Within r²SCAN, RbNaCdO2 (space group C2/c) is found to have a ΔH_f of -1.3 eV atom⁻¹.

Within r²SCAN, Sr2AuP (space group Fm-3m) is found to have a ΔH_f of -1.0 eV atom⁻¹.

cubic CaAl6 (space group Pm-3m) was studied in LDA (remark: doubtful: it includes the strain energy of another functional's geometry), where its ΔH_f equals 0.5 eV atom⁻¹.

rhombohedral ZrICl (space group R3m) was studied in r²SCAN, where its ΔH_f equals -1.4 eV atom⁻¹.

Within r2SCAN+rVV10, monoclinic sodium tetratungstate (Na2W4O13) (space group Cm) is found to have a ΔH_f of -2.3 eV atom⁻¹. In the lab, Na2W4O13 (P-1) shows a formation enthalpy of -4146 kJ/mol.

PbAuSiTe3 (space group C2/m) was studied in rev-vdW-DF2, where its ΔH_f equals -0.1 eV atom⁻¹.

tetragonal Be2SiC2 (space group P42/nmc) was studied in r²SCAN, where its ΔH_f equals -0.1 eV atom⁻¹.

Within r²SCAN, cubic Y4MgRh6Ge6 (space group Im-3m) is found to have a ΔH_f of -1.0 eV atom⁻¹.

Within GGA-PBEsol, KNaMg2H6 (space group Pmma) is found to have a ΔH_f of -0.3 eV atom⁻¹.

trigonal In2AlN3 (space group P-3m1) was studied in GGA-PBE, where its ΔH_f equals -0.1 eV atom⁻¹.

CsCl-type MgPd was studied in MACE-MPA-0 (machine-learned potential), where its ΔH_f equals -0.7 eV atom⁻¹.

tetragonal BaYbTe4 (space group P4/nbm) was studied in GGA-PBE, where its ΔH_f equals -1.1 eV atom⁻¹.

Within r2SCAN+D4, BiCuS2 (space group Pnma) is found to have a ΔH_f of -0.4 eV atom⁻¹. In experiments on it, the formation enthalpy is -138.2 kJ/mol (298 K, EMF).

Within r²SCAN, tetragonal EuCo2Ge2 (space group I4/mmm) is found to have a ΔH_f of -0.4 eV atom⁻¹.

Within optB86b-vdW, orthorhombic Tl2PdSe2 (space group Pbam) is found to have a ΔH_f of -0.4 eV atom⁻¹.

monoclinic potassium hexatitanate (K2Ti6O13) (space group C2/m) was studied in HSE, where its ΔH_f equals -3.0 eV atom⁻¹.

Within LDA, cubic Cr3Ge (space group Pm-3n) is found to have a ΔH_f of -0.2 eV atom⁻¹.

Within GGA-PBEsol, ZrTaSi (space group Ima2) is found to have a ΔH_f of -0.7 eV atom⁻¹.

Within GGA-PBE, orthorhombic Zr2Bi (space group Pmmn) is found to have a ΔH_f of -0.3 eV atom⁻¹.

Within r²SCAN, monoclinic Pd2GaSn (space group P21) is found to have a ΔH_f of -0.5 eV atom⁻¹.

Pd6SiGe2 (space group P-6) was studied in GGA-PBEsol, where its ΔH_f equals -0.6 eV atom⁻¹.

Within r2SCAN+rVV10, cubic TiCu4Sn (space group F-43m) is found to have a ΔH_f of 0.0 eV atom⁻¹.

Within r²SCAN, tetragonal NaSnSi (space group P4/nmm) is found to have a ΔH_f of 0.1 eV atom⁻¹.

rhombohedral Ag3TeBr (space group R3) was studied in r2SCAN+rVV10, where its ΔH_f equals -0.2 eV atom⁻¹.